First-principles data

an independent-particle absorption spectrum with spin-orbit coupling (PBE, with HSE06's shift) gives Pb(SCN)Cl (P1̄) (gap: HSE06, wavelength: 589, thickness: 500) a calculated absorption onset offset E_onset − Eg including SOC of 0.07 eV, a polarization anisotropy of the absorption onset with spin-orbit coupling of 0.14 eV, a linear absorption coefficient at a wavelength of 589 nm including spin-orbit effects of 0.00 per μm, an upper limit of solar power conversion efficiency (PCE) for a 500 nm film with SOC included of 2.3 %, a SOC-included refractive index at a wavelength of 589 nm of 2.44 and a birefringence Δn at 589 nm including spin-orbit coupling of 0.748.
an independent-particle absorption spectrum with spin-orbit coupling (PBE, with HSE06's shift) predicts that Rb2GeTeO6 (R3) (gap: HSE06, wavelength: 589, thickness: 500) has a calculated absorption onset offset E_onset − Eg including SOC of 0.56 eV, a polarization anisotropy of the absorption onset with spin-orbit coupling of 0.02 eV, a linear absorption coefficient at a wavelength of 589 nm including spin-orbit effects of 0.00 per μm, an upper limit of solar power conversion efficiency (PCE) for a 500 nm film with SOC included of 0.0 %, a SOC-included refractive index at a wavelength of 589 nm of 1.82 and a birefringence Δn at 589 nm including spin-orbit coupling of 0.040.